DFT results

compound	symmetry	functional	result
LaRh3Bi2	P21/m	r2SCAN	absorptive part of the interband relative permittivity at 0.5 eV 61; absorptive part of the interband relative permittivity at 0.75 eV 40; absorptive part of the interband relative permittivity at 1 eV 27; absorptive part of the interband relative permittivity at 1.25 eV 24; absorptive part of the interband relative permittivity at 1.5 eV 21; absorptive part of the interband relative permittivity at 2 eV 14
InAuHf4	#123	r2SCAN	absorptive part of the interband relative permittivity at 0.5 eV 55; absorptive part of the interband relative permittivity at 0.75 eV 33; absorptive part of the interband relative permittivity at 1 eV 24; absorptive part of the interband relative permittivity at 1.25 eV 26; absorptive part of the interband relative permittivity at 1.5 eV 26; absorptive part of the interband relative permittivity at 2 eV 25
Ir4Sn3Ge	Pm	r2SCAN	absorptive part of the interband relative permittivity at 3 eV 9.2; absorptive part of the interband relative permittivity at 5 eV 11
NbPt9In2	P4/mmm	r2SCAN	absorptive part of the interband relative permittivity at 0.5 eV 24; absorptive part of the interband relative permittivity at 0.75 eV 38; absorptive part of the interband relative permittivity at 1 eV 41; absorptive part of the interband relative permittivity at 1.25 eV 37; absorptive part of the interband relative permittivity at 1.5 eV 42; absorptive part of the interband relative permittivity at 2 eV 44
pyrochlore gadolinium iridate	-	r2SCAN	absorptive part of the interband relative permittivity at 3 eV 0.77; absorptive part of the interband relative permittivity at 5 eV 2.3
PtRhHfSc	#216	r2SCAN	absorptive part of the interband relative permittivity at 3 eV 6.7; absorptive part of the interband relative permittivity at 5 eV 13
Au4LaGe	#63	r2SCAN	absorptive part of the interband relative permittivity at 3 eV 9.9; absorptive part of the interband relative permittivity at 5 eV 8.3
MoFe2Ni	P4/mmm	r2SCAN	absorptive part of the interband relative permittivity at 3 eV 27; absorptive part of the interband relative permittivity at 5 eV 8.0
GaCu2Y2	#71	r2SCAN	absorptive part of the interband relative permittivity at 3 eV 5.5; absorptive part of the interband relative permittivity at 5 eV 8.1
Zn4AgNi	#12	r2SCAN	absorptive part of the interband relative permittivity at 0.5 eV 44; absorptive part of the interband relative permittivity at 0.75 eV 39; absorptive part of the interband relative permittivity at 1 eV 31; absorptive part of the interband relative permittivity at 1.25 eV 23; absorptive part of the interband relative permittivity at 1.5 eV 16; absorptive part of the interband relative permittivity at 2 eV 17
Ru6ZrSc5	#71	r2SCAN	absorptive part of the interband relative permittivity at 3 eV 14; absorptive part of the interband relative permittivity at 5 eV 12
Sc6CSe3S2	#12	r2SCAN	absorptive part of the interband relative permittivity at 0.5 eV 18; absorptive part of the interband relative permittivity at 0.75 eV 9.5; absorptive part of the interband relative permittivity at 1 eV 11; absorptive part of the interband relative permittivity at 1.25 eV 7.9; absorptive part of the interband relative permittivity at 1.5 eV 8.7; absorptive part of the interband relative permittivity at 2 eV 4.9